[LDA] GeSc2Se2Te2 [#160]: cell volume (hexagonal axes, Z = 3) = 513.6 Å³
[MACE-MPA-0 (machine-learned potential)] MoFeB2 [#26]: cell volume = 74.26 Å³, number of atoms in the cell = 8
[r²SCAN] ErMn12 [#119]: cell volume (Z = 2) = 410.0 Å³
[HSE] Cd2GaNO2 [#36]: cell volume (Z = 4) = 347.7 Å³, volume per atom = 14.49 Å³
[r²SCAN] Nb3Au [#123]: cell volume (Z = 1) = 71.14 Å³, volume per atom = 17.79 Å³
[GGA-PBEsol] Zr3Au [#123]: cell volume (Z = 1) = 83.16 Å³, volume per atom = 20.79 Å³
[GGA-PBE] KLu3Au2O6 [#166]: cell volume (hexagonal axes, 36 atoms) = 573.1 Å³, volume per atom = 15.92 Å³
[r²SCAN] BaAu5 [#191] (remark: doubtful): cell volume (6 atoms) = 139.4 Å³, volume per atom = 23.23 Å³
[PET-OMat-S (machine-learned potential)] Cu8Al [#12]: cell volume = 217.0 Å³, number of formula units Z = 2
[r²SCAN+rVV10] Mg2NiH4 [I-42m]: cell volume (Z = 2) = 136.4 Å³
[GGA-PBEsol] Cd3ZnO4 [Pmm2]: cell volume = 115.0 Å³, number of atoms in the cell = 8
[r²SCAN] Re3Ni [#194]: cell volume (8 atoms) = 108.6 Å³, volume per atom = 13.57 Å³
[r²SCAN] TaNi15Cu4 [#123]: cell volume (20 atoms) = 219.4 Å³, volume per atom = 10.97 Å³
[PET-OMat-S (machine-learned potential)] Na3TaSeTe3 [#160]: cell volume (hexagonal axes) = 759.7 Å³, number of formula units Z = 3
[GGA-PBEsol] Zn2B2SiO7 [#113]: cell volume (24 atoms) = 217.1 Å³
[r²SCAN] SrAu4Ge3 [#123]: cell volume = 166.1 Å³, number of formula units Z = 1, volume per atom = 20.76 Å³
[rev-vdW-DF2] Rh9(NH3)2(AsS)9 [P21]: cell volume (70 atoms) = 1005 Å³
[r²SCAN] PtPdNi2Si2 [P4mm]: cell volume = 75.57 Å³, number of atoms in the cell = 6
[SCAN+rVV10] MgY2ScAs [#123]: cell volume (Z = 1) = 148.1 Å³
[SevenNet-l3i5 (machine-learned potential)] MgZn2S2Te [#44]: cell volume = 291.4 Å³, number of atoms in the cell = 12
[r²SCAN] Au3Ag [#69]: cell volume = 279.2 Å³, number of formula units Z = 4, volume per atom = 17.45 Å³
[PET-OMat-S (machine-learned potential)] Sn2SiTe3S [#8]: cell volume (Z = 2) = 512.8 Å³
[r²SCAN] LiGa3As2Se2 [#115]: cell volume (Z = 1) = 183.9 Å³
[PET-OMat-S (machine-learned potential)] IrNi3 [#123]: cell volume = 47.37 Å³, number of atoms in the cell = 4, volume per atom = 11.84 Å³